DFT results

Q: What does DFT-r2SCAN give for Y2Mn3RuGe4 (P-4m2)?
A: The unit-cell volume (Z = 1) is 177.2 Å³.

Q: What does DFT-PBEsol give for SrAuSF (P4/nmm)?
A: The unit cell volume (8 atoms) is 144.4 Å³.

Task: estimate the GFN1-xTB (tight binding) result for GaAl4P5 (R3m).
Answer: volume of the conventional unit cell (hexagonal axes, 30 atoms) 648.9 Å³

Task: estimate the DFT-r2SCAN result for ScNi3Si2 (C2/m).
Answer: unit cell volume 468.0 Å³ and number of atoms in the cell 36